Within strained cells' levels (r2SCAN, without spin-orbit coupling), wurtzite LaN (P63mc) is found to have a hole deformation potential of 0.6 eV.